Simulation summary

| Formula | Space group | System | Functional | Result | measured |
|---|---|---|---|---|---|
| tetragonal intermetallic BaSrCa₂Rh | P4/mmm | - | DFT (r2SCAN) | energy above the convex hull 78 meV/atom; cohesive energy 2.85 eV/atom; total density of states (TDOS) at EF 0.66 per eV per atom; band value of the electronic specific heat coefficient 7.80 mJ/(mol K²); density 3.40 g/cc | - |
| monoclinic Sc₉Mo₁₁Ge₄Si₁₂ | Pm | element: Ge | a learned potential, harmonic, on a structure that the potential relaxed and DFT didn't | upper-to-lower edge frequency ratio of the lowest phonon band gap (machine-learning potential, 1 if no gap) 1.03; ZPE (MLIP) 47.2 meV/atom; MLIP vibrational entropy S_vib at 298 K 846 J/(mol K); MLIP-predicted mean germanium phonon frequency 207 cm⁻¹; single-axis rms vibrational amplitude of germanium at 298 K with a machine learning interatomic potential 0.062 Å | - |
| CoS2Cl2 | C2/m | (001) surface, 13.9 Å film | PBEsol+DMFT | electronic heat capacity coefficient 18.520 mJ/(mol K²) | - |
| orthorhombic AlTiBO₅ | Pnnm | - | r²SCAN+U, harmonic, at constant volume | phonon heat capacity at 298 K in the harmonic approximation (r2SCAN+U) 120.8 J/(mol K) | - |
| rhombohedral intermetallic Mg₃NbFe₈ | R3m | - | DFT (r2SCAN) | energy above the convex hull 106 meV/atom; cohesive energy 3.98 eV/atom; total density of states (TDOS) at EF 0.65 per eV per atom; band value of the electronic specific heat coefficient 18.5 mJ/(mol K²); density 6.05 g/cc | - |
| rhombohedral hafnium vanadium sulfide (Hf₂VS₆) | R3̄ | - | PBEsol+DMFT | electronic heat capacity coefficient 42.597 mJ/(mol K²) | - |
| tetragonal intermetallic Ta₂Rh₂In(001) | I4/mmm | thickness t = 8.4 Å | PBEsol+DMFT | electronic heat capacity coefficient 11.085 mJ/(mol K²) | - |
| cubic ordered Zr₀.₂₅Ti₀.₇₅N | Pm3̄m | - | DFT (r2SCAN) | energy above the convex hull 74 meV/atom; cohesive energy 6.73 eV/atom; total density of states (TDOS) at EF 0.41 per eV per atom; band value of the electronic specific heat coefficient 1.94 mJ/(mol K²); density 5.89 g/cc | - |
| hexagonal intermetallic BaPdZn | P6̄m2 | - | DFT (r2SCAN) | energy above the convex hull 7 meV/atom; cohesive energy 3.08 eV/atom; total density of states (TDOS) at EF 0.43 per eV per atom; band value of the electronic specific heat coefficient 3.06 mJ/(mol K²); density 6.43 g/cc | - |
| Tb2Ni2In | Cmmm | - | DFT (r2SCAN) | energy above the convex hull 0.0 meV/atom; total density of states (TDOS) at EF 0.53 per eV per atom; band value of the electronic specific heat coefficient 6.30 mJ/(mol K²); density 9.00 g/cc | - |
| FeRu5Al4 | P4/mmm | - | DFT (r2SCAN) | energy above the convex hull 25 meV/atom; cohesive energy 5.62 eV/atom; total density of states (TDOS) at EF 0.77 per eV per atom; band value of the electronic specific heat coefficient 18.0 mJ/(mol K²); density 8.42 g/cc | - |
| tetragonal yttrium nickel arsenide (YNi₂As₂) | I4/mmm | - | DFT (r2SCAN) | energy above the convex hull 69 meV/atom; cohesive energy 4.66 eV/atom; total density of states (TDOS) at EF 0.33 per eV per atom; band value of the electronic specific heat coefficient 3.90 mJ/(mol K²); density 7.45 g/cc | - |
| TiSi | Cmmm | - | PBEsol+DMFT | electronic heat capacity coefficient 2.892 mJ/(mol K²) | - |
| BaSr11Fe8O24 | C2/m | - | r²SCAN+U, quasi-harmonic to first order, at constant pressure, with the electrons' part, if any | heat capacity at constant pressure at 300 K (r2SCAN+U) 937 J/(mol K) | - |
| Na4La3CeS8 | R-3m | - | r²SCAN+rVV10 | lattice vibrational entropy at 50 K 51 J/(mol K); lattice vibrational entropy at 100 K 174 J/(mol K); lattice vibrational entropy at 200 K 389 J/(mol K); lattice vibrational entropy at 298 K 534 J/(mol K); lattice vibrational entropy at 600 K 805 J/(mol K); lattice vibrational entropy at 1000 K 1006 J/(mol K) | - |
| In2AuCoSb2 | R-3m | (11-20) surface, 6.7 Å film | PBEsol+DMFT | electronic heat capacity coefficient 12.552 mJ/(mol K²) | - |
| BaRhIrZn | R3m | - | DFT (r2SCAN) | energy above the convex hull 86 meV/atom; cohesive energy 4.33 eV/atom; total density of states (TDOS) at EF 0.75 per eV per atom; band value of the electronic specific heat coefficient 7.12 mJ/(mol K²); density 8.85 g/cc; formation enthalpy with spin-orbit coupling -0.311 eV/atom | - |
| monoclinic intermetallic Ca₂Ni₂Sn₃ | C2/m | - | DFT (r2SCAN) | energy above the convex hull 94 meV/atom; cohesive energy 3.74 eV/atom; total density of states (TDOS) at EF 0.46 per eV per atom; band value of the electronic specific heat coefficient 7.56 mJ/(mol K²); density 6.12 g/cc; formation enthalpy with spin-orbit coupling -0.416 eV/atom | - |
| triclinic intermetallic Cu₈ZnAl₂ | P1̄ | - | DFT (r2SCAN) | energy above the convex hull 18 meV/atom; cohesive energy 3.77 eV/atom; total density of states (TDOS) at EF 0.28 per eV per atom; band value of the electronic specific heat coefficient 7.3 mJ/(mol K²); density 7.84 g/cc | - |
| monoclinic manganese zirconium telluride (MnZrTe₃) | P2₁/m | - | r²SCAN+rVV10 | lattice vibrational entropy at 50 K 28.0 J/(mol K); lattice vibrational entropy at 100 K 81.0 J/(mol K); lattice vibrational entropy at 200 K 155.5 J/(mol K); lattice vibrational entropy at 298 K 203.0 J/(mol K); lattice vibrational entropy at 600 K 289.0 J/(mol K); lattice vibrational entropy at 1000 K 352.5 J/(mol K) | - |
| tetragonal tantalum niobium iron boride (TaNb₂Fe₅B₂) | P4/mbm | - | DFT (r2SCAN) | energy above the convex hull 154 meV/atom; cohesive energy 5.87 eV/atom; total density of states (TDOS) at EF 0.33 per eV per atom; band value of the electronic specific heat coefficient 7.9 mJ/(mol K²); density 9.67 g/cc; formation enthalpy with spin-orbit coupling -0.216 eV/atom | - |
| monoclinic intermetallic Ba₈PdSn₂ | C2/m | - | DFT (r2SCAN) | energy above the convex hull 76 meV/atom; cohesive energy 2.92 eV/atom; total density of states (TDOS) at EF 0.65 per eV per atom; band value of the electronic specific heat coefficient 16.8 mJ/(mol K²); density 4.91 g/cc; formation enthalpy with spin-orbit coupling -0.473 eV/atom | - |
| orthorhombic intermetallic YNiZn₂ | Cmcm | - | DFT (r2SCAN) | energy above the convex hull 4 meV/atom; cohesive energy 3.35 eV/atom; total density of states (TDOS) at EF 0.49 per eV per atom; band value of the electronic specific heat coefficient 4.64 mJ/(mol K²); density 6.90 g/cc | - |
| tetragonal zirconium cobalt arsenide (ZrCo₂As₂) | I4/mmm | - | PBEsol+DMFT | electronic heat capacity coefficient 32.305 mJ/(mol K²) | - |
| Ir2FeGa | P4/mmm | - | DFT (r2SCAN) | energy above the convex hull 22 meV/atom; cohesive energy 5.77 eV/atom; total density of states (TDOS) at EF 0.27 per eV per atom; band value of the electronic specific heat coefficient 2.56 mJ/(mol K²); density 15.48 g/cc; formation enthalpy with spin-orbit coupling -0.306 eV/atom | - |
| tetragonal intermetallic LaIn₃ | I4/mmm | - | DFT (r2SCAN) | energy above the convex hull 71 meV/atom; cohesive energy 3.31 eV/atom; total density of states (TDOS) at EF 0.59 per eV per atom; band value of the electronic specific heat coefficient 5.56 mJ/(mol K²); density 7.31 g/cc | LaIn3 (AuCu3 type, Pm-3m): Sommerfeld coefficient 6.28 mJ/(mol K²) |
| orthorhombic intermetallic Ti₂TaSn | Cmcm | - | DFT (r2SCAN) | energy above the convex hull 0.0 meV/atom; cohesive energy 5.45 eV/atom; total density of states (TDOS) at EF 0.86 per eV per atom; band value of the electronic specific heat coefficient 8.08 mJ/(mol K²); density 9.17 g/cc; formation enthalpy with spin-orbit coupling -0.297 eV/atom | - |
| Ti4V2Al3N3 | C2/c | - | DFT (r2SCAN) | cohesive energy 5.60 eV/atom; total density of states (TDOS) at EF 0.39 per eV per atom; band value of the electronic specific heat coefficient 11.0 mJ/(mol K²); density 4.61 g/cc | - |
| hexagonal niobium vanadium boride (NbV₂B₆) | P6/mmm | - | DFT (r2SCAN) | energy above the convex hull 32 meV/atom; cohesive energy 6.62 eV/atom; total density of states (TDOS) at EF 0.41 per eV per atom; band value of the electronic specific heat coefficient 8.73 mJ/(mol K²); density 5.76 g/cc | - |
| trigonal potassium lithium manganese bromide (K₃LiMn₂Br₉) | P3̄m1 | - | r²SCAN+U+rVV10 | energy above the convex hull 54 meV/atom; total density of states (TDOS) at EF 0.12 per eV per atom; band value of the electronic specific heat coefficient 4.3 mJ/(mol K²); density 3.70 g/cc | - |
| rhombohedral Sr₆HoSc(BO₃)₆ | R3̄ | - | DFT (r2SCAN) | lattice vibrational entropy at 50 K 45 J/(mol K); lattice vibrational entropy at 100 K 170 J/(mol K); lattice vibrational entropy at 200 K 416 J/(mol K); lattice vibrational entropy at 298 K 614 J/(mol K); lattice vibrational entropy at 600 K 1046 J/(mol K); lattice vibrational entropy at 1000 K 1418 J/(mol K) | - |
| spinel Y₂MgTe₄ | - | - | r²SCAN, quasi-harmonic to first order, at constant pressure, with the electrons' part, if any | CP (r²SCAN, T = 300 K) 170.1 J/(mol K) | - |